Simulation summary

When triclinic C24H30Fe4O14 in P-1 is calculated with HSE06, the theoretical band gap is 1.62 eV.

When cubic Ba2 Ga1 O6 V1 in Fm-3m is calculated with HSE06, the theoretical band gap is 2.85 eV.

We ran HSE12s on rhombohedral Ba1 Co1 La2 in R3m and found that its theoretical band gap is 0.00 eV.

When dolomite CaMgC2O6 (-0.8% uniaxial strain along [11-20]) is calculated with DD-r2SCANH, the theoretical band gap is 9.75 eV.

We ran HSE06+D3 on rhombohedral Bi1 Lu1 Po3 in R3m (remark: without spin-orbit coupling) and found that its theoretical band gap is 0.55 eV.

We ran r2SCAN on triclinic Al13 Mn2 in P-1 and found that its theoretical band gap is 0.00 eV.

When Ni3Hf7S14 in P-3 is calculated with PBEsol, the theoretical band gap is 0.00 eV.

We ran HSE06 on trigonal O6 Sc1 Ta2 in P321 and found that its theoretical band gap is 0.00 eV.

When cubic Cr4 Cu1 S8 Zn1 in F-43m is calculated with HSE06, the theoretical band gap is 0.00 eV.

We ran HSE06+D3(BJ) on GaAl2Te3 in C2/m and found that its theoretical band gap is 1.82 eV.

We ran r2SCAN+U on monoclinic Ag1 Br5 Np1 in C2/c and found that its theoretical band gap is 1.50 eV.

We ran HSE06 on monoclinic O8 Rh3 Sc2 in C2/m and found that its theoretical band gap is 0.25 eV.

We ran HSE06 on orthorhombic Ag1 Sc1 Sn1 Te3 in Cmcm and found that its theoretical band gap is 0.47 eV.

We ran HSE06 on tetragonal Bi2 Sn1 Te1 in P4/nmm and found that its theoretical band gap is 0.00 eV.

When orthorhombic Ag2 Ba1 Cr1 S4 in I222 is calculated with HSE06, the theoretical band gap is 0.61 eV.

We ran HSE06 on hexagonal Ag1 Ge1 Sc1 in P-6m2 and found that its theoretical band gap is 0.00 eV.

When orthorhombic ammonium beryllium phosphate in Pna2_1 is calculated with HSE06, the theoretical band gap is 7.13 eV.

We ran HSE06 on Ba2TeF2 in I4/mmm and found that its theoretical band gap is 3.20 eV.

We ran SCAN0 on rhombohedral Ba2 O9 Sr1 W2 in R-3m (+1.12% shear strain between [1-100] and [0001]) and found that its theoretical band gap is 5.12 eV.

When orthorhombic Bi1 Ca1 Mg1 O4 in Imma is calculated with HSE06, the theoretical band gap is 0.00 eV.

When monoclinic P2 S7 Sm1 Tl2 in C2/c is calculated with HSE06 (remark: 4f levels left out), the theoretical band gap is 3.09 eV.

When tetragonal ordered Sn0.625Ge0.375O in P4mm (-1.2% biaxial strain in the (001) plane) is calculated with HSE06@PBE, the theoretical band gap is 0.87 eV.

When tetragonal Br2 Cl4 K1 in I-42d is calculated with r2SCAN+rVV10, the theoretical band gap is 0.00 eV.

We ran HSE06 on orthorhombic Ba1 Mg2 O3 in Immm and found that its theoretical band gap is 4.71 eV.